[r2SCAN+U+rVV10] MoFr2Br6 in Fm-3m, No. 225: magnetisation μ_0M = 0.074 T
[r2SCAN] Ba2InReO6 in Fm-3m: magnetisation μ_0M = 0.17 T, spin polarization at the Fermi level = 100 %
[r2SCAN+rVV10] PtLa6As2S3 in C2/m, No. 12: magnetisation μ_0M = 0.016 T, spin polarization at the Fermi level = 7 %
[r2SCAN] Ni3Ba in R-3m, No. 166: magnetisation μ_0M = 0.079 T, spin polarization at the Fermi level = 1 %
[r2SCAN] La2Zn3Ge in Pmm2: magnetisation μ_0M = 0.078 T, spin polarization at the Fermi level = -3 %
[r2SCAN+U] NpLi2K2O4 in C2/m, No. 12: magnetisation μ_0M = 0.27 T
[r2SCAN] Sr2LuRhO6 in P21/c: magnetisation μ_0M = 0.18 T, spin polarization at the Fermi level = -100 %
[r2SCAN] NiMnNb in Amm2, No. 38: magnetisation μ_0M = 0.32 T, spin polarization at the Fermi level = 8 %